Calculated properties

monoclinic CsLaPdO3 (C2/m) was studied in r²SCAN, where its density of states effective mass for electrons equals 1.7 mₑ, its effective density of states in the conduction band at room temperature equals 5.4e+19 cm⁻³, its energy difference between the first and second conduction bands equals 0.10 eV, its effective hole mass equals 3.1 mₑ, its hole density-of-states effective mass equals 6.2 mₑ and its 300 K effective density of valence-band states NV equals 3.9e+20 cm⁻³. Within r²SCAN, Cu4ZnAl3 (Pmma) is found to have a bare plasma frequency ωpl of 6.42 eV, an RMS Fermi velocity of 10.8 ×10⁵ m/s, a ρλ of 13.5 ×10⁻¹⁶ Ω m², a lowest Drude plasma frequency of 6.10 eV, a largest principal plasma frequency of 6.94 eV and a ρ0λ along the best axis of 12.3 ×10⁻¹⁶ Ω m². a-Cu5Pd81Si14 was studied in r²SCAN (remark: a learned potential made the glass), where its Kubo–Greenwood electrical resistivity at room temperature equals 82.2 μΩ·cm. Within r2SCAN with HSE06 band edges, fluorine incorporated on the oxygen sublattice in orthorhombic NaW2O5(AsO4) (P2_12_12_1) (site at 0.05 0.75 0.9, multiplicity 4, Wyckoff letter a) (remark: further charges may be stable) is found to have a number of singly occupied orbitals in the +1 charge state of 0.00 and a number of singly occupied orbitals in the 0 charge state of 1. Within r2SCAN+rVV10, tetragonal Rb2HgI2F2 (I4/mmm) is found to have an average Bader volume per Rb atom of 25.6 Å3, an average Bader volume per Hg atom of 19.9 Å3, an average Bader volume per I atom of 49.8 Å3 and an average Bader volume per F atom of 15.3 Å3. tetragonal MgZr2Pt2 (P4/mbm) was studied in r²SCAN, where its bare plasma frequency ωpl equals 3.79 eV, its RMS Fermi velocity equals 4.24 ×10⁵ m/s, its ρλ equals 15.3 ×10⁻¹⁶ Ω m², its lowest Drude plasma frequency equals 3.17 eV, its largest principal plasma frequency equals 4.79 eV and its ρ0λ along the best axis equals 10.1 ×10⁻¹⁶ Ω m². Within r2SCAN+rVV10, Cmcm ZrSi2(021) on C2/c SrGa4O7(110) (remark: this method failed a lab check: work of separation) is found to have an ideal work of separation of 1.49 J/m^2. Within r2SCAN with HSE06 band edges, fluorine incorporated on the oxygen sublattice in orthorhombic CsCdP3O9 (Pnma) (Wyckoff 4c, x = 0.36, y = 0.25, z = 0.57, in the chemical potential limit that most favors the defect) is found to have a formation energy E_f of the defect with charge +1 for a Fermi level at the top of the valence band of -2.53 eV and a formation energy E_f of the defect with charge -1 for a Fermi level at the top of the valence band of 5.81 eV. Within MS-PBEl, TiPdAs (P-62m) is found to have a cell volume per atom of 15.6 Å^3/atom. Within r2SCAN+rVV10, hexagonal Na2Se2 (disodium diselenide) (P6_3/mmc) is found to have an average QTAIM charge of Na of 0.85 e and an average QTAIM charge of Se of -0.85 e. monoclinic ordered ZrGe0.25Si0.75 (P2_1/m) was studied in fully quasi-harmonic phonons in HSE06 (with r2SCAN's k-mesh correction), where its average linear thermal expansion coefficient at room temperature (HSE06, full QHA) equals 7.7 ppm/°C. monoclinic NaCa5O6 (C2/m) was studied in r²SCAN, where its Ca 3d partial density of states at the Fermi level per eV per Ca atom equals 0.052 and its O 2p partial density of states at the Fermi level per eV per O atom equals 1.19.